Calculated properties

Within PBEsol+DMFT at 600 K with a fixed double counting, Hf3V2C2 (hafnium vanadium carbide) (space group I4/mmm) (double counting: fixed, bands: pbesol, kelvin: 600) is found to have a magnetic ions' share of the states at the poorer edge of the gap by DMFT, taken as 0 if there is no gap or a wide band sets it of 0.00 % and an electronic heat capacity coefficient by DMFT of 31.5 mJ/(mol K²).
Within PBEsol+DMFT, the Pd-Ni-In compound PdNiIn2 (space group Fm-3m) is found to have an electronic heat capacity coefficient γ of 4.300 mJ/(mol K²).
Within DFT-r2SCAN, UVB4 (uranium vanadium boride) (space group Pbam) is found to have an energy above hull of 36 meV/atom, a cohesive energy of 6.52 eV/atom, a states at Fermi level of 0.45 per eV per atom, an unenhanced Sommerfeld coefficient of 6.42 mJ/(mol K²), a density of 9.15 g/cm³ and a formation energy with spin-orbit coupling of -0.719 eV/atom.
Pt2CuGe (space group Fmmm) was studied in DFT-r2SCAN, where its energy above hull equals 78 meV/atom, its cohesive energy equals 5.05 eV/atom, its states at Fermi level equals 0.26 per eV per atom, its unenhanced Sommerfeld coefficient equals 2.48 mJ/(mol K²), its density equals 15.34 g/cm³ and its formation energy with spin-orbit coupling equals -0.242 eV/atom.
Within DFT-r2SCAN, the Mn-Fe-Pt compound MnFe2Pt5 (space group Cmmm) is found to have an energy above hull of 14 meV/atom, a cohesive energy of 5.54 eV/atom, a states at Fermi level of 0.52 per eV per atom, an unenhanced Sommerfeld coefficient of 9.76 mJ/(mol K²), a density of 16.35 g/cm³ and a formation energy with spin-orbit coupling of -0.396 eV/atom.
Within PBEsol+DMFT, ScZrV2As2 (space group I4mm) is found to have an electronic heat capacity coefficient γ of 6.984 mJ/(mol K²).
Within DFT-r2SCAN, Tm5Zr3Ni16As12 (thulium zirconium nickel arsenide) (space group P-62m) is found to have an energy above hull of 0.0 meV/atom, a states at Fermi level of 0.49 per eV per atom, an unenhanced Sommerfeld coefficient of 41.8 mJ/(mol K²) and a density of 9.16 g/cm³.
PtV2Te6 (space group C2/m) was studied in r2SCAN+rVV10, where its energy above hull equals 67 meV/atom, its cohesive energy equals 3.89 eV/atom, its states at Fermi level equals 0.61 per eV per atom, its unenhanced Sommerfeld coefficient equals 13.05 mJ/(mol K²), its density equals 7.52 g/cm³ and its formation energy with spin-orbit coupling equals -0.436 eV/atom.